Calculated properties

- trigonal Si9O17 (P3_1): r2SCAN, averaged at 300 K, over all directions ⟨mh*⟩ 1.75 m_e
- tetragonal Ba2MgZr3O9 (P4/mmm): r2SCAN+rVV10, averaged at 300 K ⟨mh*⟩ 2.30 m_e